Simulation summary

gamma-TiCu | DFT-PBEsol | ρλ perpendicular to the c-axis 9.302 10⁻¹⁶ Ω m² | ρ0 × λ (∥ c) 13.63 10⁻¹⁶ Ω m²
α-Ta2C (P-3m1, No. 164), ε_[0001] = +2%, uniaxial | DFT-PBEsol | cell parameter a 3.082 Å | c-axis length 5.019 Å | ρ_calc 15.04 g/cc | ⟨dNN⟩ 2.183 Å | minimum distance from Ta to its nearest neighbors 2.183 Å | longest Ta bond length in the first coordination shell 2.183 Å [measured: unstrained Ta2C (P-3m1): density = 15.04 g/cm³ (X-ray); unstrained Ta2C (α, hexagonal, P-3m1): a = 3.091 Å]
InBAs2 (P-4m2, No. 115) | DFT-PBEsol (remark: without LO-TO splitting) | highest-frequency Γ mode without LO–TO splitting 572 cm⁻¹
otavite (CdCO3) | PET-OMAD-S (machine-learned potential) | direction-averaged lattice contribution to the thermal conductivity at room temperature 3.945 W/mK | phonon thermal conductivity κph in the plane normal to c at room temperature 3.962 W/mK | c-axis lattice thermal conductivity at room temperature 3.912 W/mK | orientation-averaged phonon thermal conductivity at room temperature for isotopically pure material 3.988 W/mK
NaMo2O6 (Fm-3m, No. 225) | DFT-r2SCAN | smallest principal plasma frequency ħω_p 4.50 eV | total solar absorptance of a smooth, flat surface 49 % | plasmonic FOM (−Re ε/Im ε) at 633 nm 0.00 | reflectance at 633 nm 2 % | luminous transmittance in daylight (10 nm film) 94 % | variation of reflectance R with polarisation at 633 nm 0 points
double perovskite LiLa2IrO6 | DFT-r2SCAN | ρ_calc 7.72 g/cc | energy relative to competing phases -38 meV per atom | cohesive energy of the solid 5.94 eV per atom
SrSnF4 (P4/nmm) | r2SCAN+rVV10 | formation energy -3.36 eV per atom
LuFe2HfO6 (P21/m, No. 11) | r2SCAN+U | ρ_calc 8.83 g/cc | energy relative to competing phases 62 meV per atom
K2HgO2 (I4/mmm, No. 139) | r2SCAN+rVV10 | ρ_calc 5.00 g/cc | energy relative to competing phases -220 meV per atom | cohesive energy of the solid 2.88 eV per atom
PbFCl-type BiOBr | rev-vdW-DF2 | formation energy -1.22 eV per atom [measured: formation enthalpy = -297 kJ/mol]
HfW3Si3Ge (Pm, No. 6) | PET-OMat-S (machine-learned potential) | minimum optical phonon frequency ω_min at the Γ point (imaginary modes negative) 93.82 cm⁻¹
CsPdI3 (Pm-3m, No. 221) | r2SCAN+rVV10 | formation energy -0.88 eV per atom
LuAuSe2 (C2/m) | r2SCAN+rVV10 | magnetic moment per atom 0.00 μB/atom
cubic perovskite PbMoO3 (Pm-3m) | DFT-r2SCAN | formation energy -1.71 eV per atom
Sr3LaSb3 (R3c, No. 161) | DFT-r2SCAN | ρ_calc 5.17 g/cc | cohesive energy of the solid 3.79 eV per atom
TaC (P63/mmc, No. 194) | DFT-r2SCAN | formation energy -0.34 eV per atom [measured: TaC (Fm-3m): formation enthalpy = -146.5 kJ/mol, or -0.7592 eV/atom (298 K)]
CrB-type SrGe | phonons alone in PBEsol, at 300 K | electron mean free path at room temperature 9.4 nm
thortveitite-type In2Ge2O7 (C2/m, No. 12) | DFT-r2SCAN | ρ_calc 5.67 g/cc | energy relative to competing phases -5 meV per atom | cohesive energy of the solid 4.79 eV per atom
La2GeI2 (P-3m1) | DFT-r2SCAN | calculated minimum direct band gap 0.65 eV
ZrSnSe2Te2 (P2/m), sheet, 2 layers | DFT (LDA) | cleavage energy Ecl 0.27 J m⁻²
GeAsTe3 (R-3, No. 148) | DFT-HSE06 | calculated minimum direct band gap 0.84 eV
ThCI3 (C2/m, No. 12) | r2SCAN+rVV10 | ρ_calc 6.05 g/cc | energy relative to competing phases 232 meV per atom | cohesive energy of the solid 4.59 eV per atom
Rb2LiAlF6 (R-3m) | DFT-HSE06 | calculated band gap 9.97 eV
Mn2Sn3 (C2/m, No. 12) | DFT-r2SCAN | modulus of rigidity 17 GPa | Young's modulus of elasticity 47 GPa
NO3Cl (P212121, No. 19) | HSE06+D3 | magnetic moment per atom 0.00 μB/atom
B1 SrO, ε_biax = +1% in the (111) plane, all other strains zero | DFT-PBEsol | reciprocal of the direction-averaged inverse hole effective mass 0.807 m0 | energy difference ΔE with respect to the unstrained lattice 2.094 meV per atom | average of the two in-plane principal stresses (tension taken as positive) 2.150 GPa
MgRuSe2 (P-3m1) | r2SCAN+rVV10 | ρ_calc 6.44 g/cc | energy relative to competing phases 231 meV per atom | cohesive energy of the solid 4.19 eV per atom
AuI (I41/amd) | DFT-HSE06 | calculated minimum direct band gap 2.99 eV
LiGeBr3 (R3c, No. 161) | DFT-r2SCAN | highest Γ-point phonon frequency without LO–TO splitting 274 cm⁻¹ | wavenumber of the most intense Raman band in the 120–400 cm⁻¹ region 141 cm⁻¹ | Raman scattering efficiency of the strongest peak in the 120–400 cm⁻¹ range 813.5 10⁻⁹ per cm and steradian | combined scattering efficiency of all Raman peaks from 120 to 400 cm⁻¹ (longitudinal optical phonons omitted) 2504.3 10⁻⁹ per cm and steradian | integrated intensity of the strongest Raman peak between 120 and 400 cm⁻¹ relative to the whole spectrum 23 %
UB (C2/m) | DFT-PBE | ρ_calc 15.57 g/cc | energy relative to competing phases 47 meV per atom | cohesive energy of the solid 6.66 eV per atom | N(EF) 1.01 per eV per atom
Ba2YFeO6 (Fm-3m, No. 225) | r2SCAN+U | magnetic polarization J 0.00 T
SrMnInH6 (F-43m, No. 216) | DFT-r2SCAN | ρ_calc 5.04 g/cc | cohesive energy of the solid 2.53 eV per atom